DFT results

crystal, space group, system, theory, remark, result
GaAuMg2Se4, #121, holes in the valence band, r2SCAN+SOC, "The undoped crystal's own electrons and holes change the coefficient by 10 μV/K or more up to 10¹⁸ per cm³ at 900 K, and the second set's often at heavier doping and lower temperature too. Those values hang on the gap, and on giving electrons and holes the same relaxation time. r2SCAN usually makes a gap too narrow. HSE06 gives these bands a gap of 1.85 eV", largest ratio of power factor to scattering time at 300 K 25 ×10¹⁰ W/(m K² s); largest ratio of power factor to scattering time at 600 K 32 ×10¹⁰ W/(m K² s); largest ratio of power factor to scattering time at 900 K 39 ×10¹⁰ W/(m K² s)
Al4Zr2C5, #166, -, r2SCAN+SOC, "The undoped crystal's own electrons and holes change the coefficient by 10 μV/K or more up to 10²¹ per cm³ at 300 K, up to 10²¹ at 600 K and up to 10²¹ at 900 K, and the second set's often at heavier doping and lower temperature too. Those values, of which some even have their sign reversed, hang on the overlap, and on giving electrons and holes the same relaxation time. r2SCAN can close a real gap. HSE06 gives these bands no gap", "σ/τ (undoped, 300 K) 110 ×10¹⁸ per Ω m s; σ/τ (undoped, 600 K) 110 ×10¹⁸ per Ω m s; σ/τ (undoped, 900 K) 110 ×10¹⁸ per Ω m s"